DFT results

Nb2TeSe3I4 (space group Cm); r²SCAN+rVV10; cell volume 620.6 Å³; number of formula units Z 2; volume per atom 31.03 Å³
Rh3Pt12Zn (space group P4/mmm); r2SCAN; cell volume 238.6 Å³; number of atoms in the cell 16; volume per atom 14.91 Å³
Cr4Ti5Si3O20 (space group P1); r²SCAN+U; cell volume 342.7 Å³; number of atoms in the cell 32
SrCa2Br6 (space group Pbcn); r²SCAN+rVV10; cell volume (Z = 4) 1162 Å³; volume per atom 32.28 Å³
Ca4YSe5 (space group I4/m); SevenNet-0 (machine-learned potential); cell volume (Z = 2) 522.7 Å³; volume per atom 26.13 Å³
rock-salt HfC; HSE06+D3; cell volume 97.28 Å³; number of atoms in the cell 8
Ti4N3O (space group Cmmm); HSE06; cell volume (16 atoms) 151.0 Å³; volume per atom 9.437 Å³
La3YSn12 (space group P4/mmm); r2SCAN; cell volume (Z = 1) 435.0 Å³
CuAsO4 (space group P4_2/m); r2SCAN; cell volume (Z = 2) 157.1 Å³; volume per atom 13.09 Å³
InAlSn4P2 (space group P-6m2); r2SCAN; cell volume 192.4 Å³; number of formula units Z 1
Fe2PdPt3Ni2 (space group Cmmm); PBEsol; cell volume (Z = 2) 209.8 Å³
Ca5La6PdGa18O6S36 (space group P1); HSE06; cell volume (Z = 1) 1586 Å³
BaScAuTe3 (space group Cmcm); r²SCAN0; cell volume (24 atoms) 730.4 Å³
NiP3 (space group Im-3); r2SCAN; cell volume 473.9 Å³; number of formula units Z 8; volume per atom 14.81 Å³
MgTiZn2 (space group Fm-3m); TPSS; cell volume (16 atoms) 249.6 Å³
In3AsSb2 (space group F222); PBEsol; cell volume (Z = 4) 605.4 Å³; volume per atom 25.23 Å³
Li2MgSnTe4 (space group P2/m); PBEsol; cell volume (8 atoms) 204.5 Å³; volume per atom 25.56 Å³
HgCdSBr (space group Cmmm); r2SCAN; cell volume (Z = 8) 890.9 Å³; volume per atom 27.84 Å³
NbNi2 (space group Fd-3m); SCAN; cell volume (24 atoms) 301.3 Å³
Rb6OSe2 (space group P-3); HSE06+D3; cell volume 276.8 Å³; number of formula units Z 1
CaMg2AsP (space group P2_1/c); r2SCAN; cell volume (Z = 4) 446.6 Å³
BaPuCl6 (space group R-3); r²SCAN+rVV10; cell volume (hexagonal axes) 761.3 Å³; number of atoms in the cell 24
Y2PtCu3 (space group Pmm2); r2SCAN; cell volume 112.5 Å³; number of formula units Z 1; volume per atom 18.75 Å³
ordered Sn0.5Ge0.5 (space group F-43m); AM05; cell volume 228.7 Å³; number of atoms in the cell 8; volume per atom 28.58 Å³
TaFe3 (space group Pm-3m); MACE-MPA-0 (machine-learned potential); cell volume 50.41 Å³; number of atoms in the cell 4; volume per atom 12.60 Å³
CoI2·2H2O (space group P-1); r²SCAN+U+rVV10; cell volume (9 atoms) 146.8 Å³
Zn6LaSc (space group P4/mmm); r2SCAN; cell volume 143.7 Å³; number of atoms in the cell 8
Rb3CrBr6 (space group I4/mmm); MACE-MPA-0 (machine-learned potential); cell volume 831.5 Å³; number of formula units Z 2; volume per atom 41.58 Å³
Po3Se4 (space group P3_121); r²SCAN+rVV10; cell volume 628.9 Å³; number of atoms in the cell 21
Ru3ZnSiGe (space group I4/mmm); r2SCAN; cell volume (Z = 4) 314.8 Å³; volume per atom 13.12 Å³
LaZnPO (space group R-3m); PBEsol; cell volume (hexagonal axes) 430.3 Å³; number of formula units Z 6
MnIn2O5 (space group Pnma); r²SCAN+U; cell volume (32 atoms) 364.2 Å³